Simulation summary

| Crystal | Space group | Theory | Wavelength at the reflectance minimum [nm] | dip reflectance [%] |
|---|---|---|---|---|
| Zr2IrPt5 | Pbam | DFT (r2SCAN) | 580 | 52 |
| CrAl4 | I4/m | DFT (r2SCAN) | 500 | 58 |
| TiPd3In | C2/c | DFT (r2SCAN) | 520 | 52 |
| La6Pd13Zn4 | Im-3m | DFT (r2SCAN) | 430 | 42 |
| HfCd | P4/nmm | DFT (r2SCAN) | 520 | 48 |
| Cd2PbAs2 | P-3m1 | r2SCAN+rVV10 | 610 | 53 |
| ScAgGe | P-6m2 | DFT (r2SCAN) | 660 | 47 |
| LaAgZnAl | F-43m | DFT (r2SCAN) | 420 | 48 |
| Ti5Ir4Cu | P4/mmm | DFT (r2SCAN) | 650 | 39 |
| VWN | P4/nmm | DFT (r2SCAN) | 690 | 49 |
| Sc4Ge2O | I4/mmm | DFT (r2SCAN) | 720 | 41 |
| Sr2CuIn3 | Fmmm | DFT (r2SCAN) | 410 | 41 |
| PrIr3B2 | P6/mmm | DFT (r2SCAN) | 420 | 43 |
| Mg6Ir2Cu | P-3m1 | DFT (r2SCAN) | 500 | 51 |
| Cu2GeSiAs4 | I-4 | DFT (r2SCAN) | 650 | 23 |
| Sr2Au3GaSn4 | P-4m2 | DFT (r2SCAN) | 460 | 50 |
| YNi3Al2 | P6/mmm | DFT (r2SCAN) | 510 | 38 |
| Ba5Zn4Ga | P4/mmm | DFT (r2SCAN) | 670 | 56 |
| Y2SiP | Cmcm | DFT (r2SCAN) | 580 | 33 |
| V4InC2P | P-6m2 | DFT (r2SCAN) | 670 | 49 |
| ScNi2Si2 | P4/nmm | DFT (r2SCAN) | 550 | 42 |
| HfNi2P2 | P-3m1 | DFT (r2SCAN) | 470 | 39 |
| MgNi2In2 | P-3m1 | DFT (r2SCAN) | 630 | 39 |
| Cu7Si2 | P-3m1 | DFT (r2SCAN) | 600 | 36 |